| formula | space group | system | theory | mean lattice thermal conductivity at 300 K by the Boltzmann equation in a learned potential [W/(m K)] | lattice thermal conductivity in its best direction at 300 K by the Boltzmann equation in a learned potential [W/(m K)] | lattice thermal conductivity in its worst direction at 300 K by the Boltzmann equation in a learned potential [W/(m K)] | ratio of the best direction's lattice thermal conductivity to the worst's at 300 K by the Boltzmann equation in a learned potential | mean lattice thermal conductivity with one isotope of each element at 300 K by the Boltzmann equation in a learned potential [W/(m K)] | mean width of the phonons, as a share of their frequency, at 300 K by the Boltzmann equation in a learned potential [%] |
|---|---|---|---|---|---|---|---|---|---|
| RbAuO₂ | Pmmm, No. 47 | temperature: 300 | Boltzmann equation in PET-MAD, on a structure that the potential relaxed and DFT didn't | 10.30 | 26.49 | 1.86 | 14.26 | 10.34 | 2.0 |